AgSO₄·H₂O (P1̄, triclinic) | DFT-HSE06 | calculated band gap: 2.2 eV
Zr2Mo3Ir (P63/mmc) | DFT-r2SCAN | Zr 4d partial density of states at the Fermi level per eV per Zr atom: 0.72 | Mo 4d partial density of states at the Fermi level per eV per Mo atom: 0.82 | Ir 5d partial density of states at the Fermi level per eV per Ir atom: 0.68
Cd₂HgO₃ (R3̄m, rhombohedral), Hᵢ center | DFT-HSE06 | donor level (0/1+) above Ev: 1.30 eV | donor level (0/1+) below Ec: 0.02 eV
CrB-type BTi | DFT-HSE06 | density of states N(E) averaged over approximately EF ± 0.4 eV: 0.365 states/eV per atom
Ni5Pd4 (I4/mmm) | DFT-r2SCAN | maximum on-site magnetic moment: 0.98 μ_B | spontaneous magnetization: 0.56 T | unsigned degree of spin polarisation at EF: 78 % | min(E_non-FM) − EFM: 63 meV per magnetic atom
Sr4SnSe5 (I4), electrons | HSE06 + SOC | thermopower at 600 K for a doping level of 1e+18 cm⁻³: -664 uV/K | thermopower at 600 K for a doping level of 1e+19 cm⁻³: -466 uV/K | thermopower at 600 K for a doping level of 1e+20 cm⁻³: -266 uV/K | thermopower at 600 K for a doping level of 1e+21 cm⁻³: -68 uV/K
CuILa (P3̄m1, trigonal) | r2SCAN+rVV10 | La 5d partial density of states at the Fermi level per eV per La atom: 0.99 | La 4f partial density of states at the Fermi level per eV per La atom: 0.11 | Cu 3d partial density of states at the Fermi level per eV per Cu atom: 0.063 | I 5p partial density of states at the Fermi level per eV per I atom: 0.075
AgPd₂Sb₂ (C2/m, monoclinic) | DFT-r2SCAN | 5p-projected electron count per Sb site in the occupied bands: 3.3 | occupied Sb 5p band centre relative to EF: -3.78 eV
(001) Cs₂F₆MnNa surface (C2/m, monoclinic), top layer a half-occupied layer of Na, then F, from the bulk band edges | r2SCAN+U | surface EA: 2.0 eV
BrClPu (P3m1, trigonal) | r2SCAN+rVV10 | calculated band gap of the insulating spin channel: 4.48 eV
C9H4S4 (C2/c) | r2SCAN+rVV10 | distance to the convex hull: 206 meV/atom | cohesive energy of the solid: 5.23 eV atom⁻¹ | theoretical density: 1.77 g/cc
In₂Te₄V (P3̄m1, trigonal) | r2SCAN+rVV10 | shear modulus G: 15.4 GPa | tensile modulus: 39.3 GPa | Poisson's ratio: 0.28 | theoretical density: 5.69 g/cc | bulk modulus B: 28.4 GPa | universal anisotropic index: 0.69
Cl₇Cu₂K₂Rb (I4/mmm, tetragonal) | r2SCAN+U+rVV10 | formation enthalpy: -1.5 eV atom⁻¹
Ta₄Ti₂W₃ (P3̄m1, trigonal) | DFT-r2SCAN | incompressibility: 211 GPa
Hf₂NTiZr (P4/mmm, tetragonal) | DFT-r2SCAN | electric field gradient Vzz at N: 0.60 ×10²¹ V/m² | asymmetry parameter η of the N EFG tensor: 0.00 | N NQCC (absolute value): 0.298 MHz | highest NQR transition frequency for N: 0.223 MHz
N₄Tb₅Y (P3̄m1, trigonal) | DFT-r2SCAN | formation enthalpy: -1.5 eV atom⁻¹